DFT results

Ba2Pd3AgSb4 (P-4m2) / r2SCAN+rVV10 / enthalpy of formation -0.81 eV/atom
GaBi (Cmcm) / r2SCAN+rVV10 / closest Ga–Ga contact distance 2.74 angstrom / nearest-neighbour bond length d(Ga–Bi) 3.03 angstrom
low quartz (silica), arsenic–phosphorus defect pair (As_{Si}–P_{Si}) / DFT-r2SCAN / binding energy of the complex (As_{Si}^+1 + P_{Si}^+1 ⇌ (As_{Si}–P_{Si})^+2, energy cost of separating the pair) -1.19 eV
V2Fe3Zn2 (Cmmm) / DFT-r2SCAN / largest spin magnetic moment in an atom-centered sphere 2.46 μ_B
Na2InCrO4 (P2/m) / r2SCAN+U / EFG Vzz (In) 6.27 ×10²¹ V/m² / quadrupole asymmetry parameter for indium 0.40 / unsigned quadrupole coupling constant (QCC) of In 117 MHz / highest pure quadrupole resonance frequency of indium 19.2 MHz / EFG Vzz (Cr) 1.38 ×10²¹ V/m² / quadrupole asymmetry parameter for chromium 0.36
Ba2Pt3CuSn4 (P-4m2), +4.5% [001] uniaxial strain / DFT-HSE06 / calculated bandgap 0.00 eV
Pd8Al21 (I41/a) / DFT-r2SCAN / volume per atom 15.5 Å^3/atom
BaNiSn3 (I4mm) / DFT-PBEsol / lowest q = 0 optical phonon frequency ν_opt (minus sign if imaginary) 76.83 1/cm